DFT results

DFT-r2SCAN gives Ta₃V₈Au intermetallic (P3m1, trigonal) a plasma frequency of 2.40 eV, a rms Fermi velocity of 1.93 ×10⁵ m/s, a resistivity times mean free path of 18.2 ×10⁻¹⁶ Ω m², a lowest plasma frequency of 1.08 eV, a highest plasma frequency of 2.83 eV and a resistivity times mean free path along best axis of 13.4 ×10⁻¹⁶ Ω m².